DFT results

| formula | symmetry | method | result | measured |
|---|---|---|---|---|
| C40 TaSi₂ | P6₄22, No. 181 | PBEsol + spin-orbit coupling | electrical resistivity along the a axis at 300 K 41 uOhm cm; c-axis resistivity at 300 K 24 uOhm cm | resistivity 40.1 μΩ cm (CrSi2 type, single crystal, in the basal plane, 298 K), resistivity 20.2 μΩ cm (single crystal, along c, 293 K) |
| orthorhombic Dy1 In2 Ni1 | Cmcm, No. 63 | DFT (r2SCAN) | electrical resistivity along the a axis at 300 K 17 uOhm cm; ρ_b(300 K) 30 uOhm cm; c-axis resistivity at 300 K 30 uOhm cm | - |
| ThNiSi | I41md | PBEsol + spin-orbit coupling | electrical resistivity along the a axis at 300 K 84 uOhm cm; c-axis resistivity at 300 K 120 uOhm cm | - |
| tetragonal Ni2 Ta1 | I4/mmm, No. 139 | DFT (r2SCAN) | electrical resistivity along the a axis at 300 K 17 uOhm cm; c-axis resistivity at 300 K 21 uOhm cm | - |
| tetragonal Ge2 Nb3 | P4/mbm, No. 127 | DFT (r2SCAN) | electrical resistivity along the a axis at 300 K 51 uOhm cm; c-axis resistivity at 300 K 130 uOhm cm | - |
| tetragonal Cu1 Ni1 Zn2 | P4/mmm, No. 123 | DFT (r2SCAN) | electrical resistivity along the a axis at 300 K 6.2 uOhm cm; c-axis resistivity at 300 K 3.8 uOhm cm | - |
| delta′-NbN | P63/mmc | DFT (r2SCAN) | electrical resistivity along the a axis at 300 K 20 uOhm cm; c-axis resistivity at 300 K 15 uOhm cm | NbN (phase not stated): resistivity 58 μΩ cm, resistivity 78 μΩ cm |
| rhombohedral Ca1 Cu2 Ni1 | R3̄m, No. 166 | DFT (r2SCAN) | electrical resistivity along the a axis at 300 K 16 uOhm cm; c-axis resistivity at 300 K 17 uOhm cm | - |
| Hf2SnC MAX phase | P63/mmc | PBEsol + spin-orbit coupling | electrical resistivity along the a axis at 300 K 13 uOhm cm; c-axis resistivity at 300 K 29 uOhm cm | - |
| Sc2Ga2Te | R-3m | PBEsol + spin-orbit coupling | electrical resistivity along the a axis at 300 K 24 uOhm cm; c-axis resistivity at 300 K 25 uOhm cm | - |
| hexagonal Al5 In1 La5 | P6̄m2, No. 187 | DFT (r2SCAN) | electrical resistivity along the a axis at 300 K 140 uOhm cm; c-axis resistivity at 300 K 150 uOhm cm | - |
| BaMg2 | P63/mmc | DFT (r2SCAN) | electrical resistivity along the a axis at 300 K 43 uOhm cm; c-axis resistivity at 300 K 130 uOhm cm | - |
| orthorhombic N1 Zn1 Zr3 | Cmcm, No. 63 | DFT (r2SCAN) | electrical resistivity along the a axis at 300 K 29 uOhm cm; ρ_b(300 K) 170 uOhm cm; c-axis resistivity at 300 K 81 uOhm cm | - |
| orthorhombic Al2 Ba1 Sn2 Sr2 | Immm, No. 71 | DFT (r2SCAN) | electrical resistivity along the a axis at 300 K 47 uOhm cm; ρ_b(300 K) 72 uOhm cm; c-axis resistivity at 300 K 610 uOhm cm | - |
| hexagonal Au6 Ca2 Ge3 | P6̄2m, No. 189 | PBEsol + spin-orbit coupling | electrical resistivity along the a axis at 300 K 100 uOhm cm; c-axis resistivity at 300 K 30 uOhm cm | - |
| hexagonal Fe6 Ge2 Sc1 Sn4 | P6/mmm, No. 191 | DFT (PBEsol) | electrical resistivity along the a axis at 300 K 150 uOhm cm; c-axis resistivity at 300 K 170 uOhm cm | - |
| orthorhombic Al1 Au1 Ho1 | Pnma, No. 62 | DFT (r2SCAN) | electrical resistivity along the a axis at 300 K 67 uOhm cm; ρ_b(300 K) 26 uOhm cm; c-axis resistivity at 300 K 52 uOhm cm | - |
| Hf6CoBi2 | P-62m | DFT (r2SCAN) | electrical resistivity along the a axis at 300 K 190 uOhm cm; c-axis resistivity at 300 K 37 uOhm cm | - |
| hexagonal Ge3 Zr5 | P6₃/mcm, No. 193 | DFT (r2SCAN) | electrical resistivity along the a axis at 300 K 60 uOhm cm; c-axis resistivity at 300 K 28 uOhm cm | resistivity 166 μΩ cm |
| tetragonal Bi1 In1 | P4/nmm, No. 129 | DFT (r2SCAN) | electrical resistivity along the a axis at 300 K 41 uOhm cm; c-axis resistivity at 300 K 75 uOhm cm | resistivity 100 μΩ cm |
| orthorhombic Al3 Zr2 | Fdd2, No. 43 | DFT (r2SCAN) | electrical resistivity along the a axis at 300 K 39 uOhm cm; ρ_b(300 K) 58 uOhm cm; c-axis resistivity at 300 K 24 uOhm cm | - |
| Ti2AlN | R3m | DFT (r2SCAN) | electrical resistivity along the a axis at 300 K 15 uOhm cm; c-axis resistivity at 300 K 34 uOhm cm | Ti2AlN (211 MAX phase, P63/mmc): resistivity 34.3 μΩ cm (300 K, sample b, residual resistivity ratio 2.8); Ti2AlN (P63/mmc): resistivity 25 μΩ cm (300 K, residual resistivity ratio 8.6) |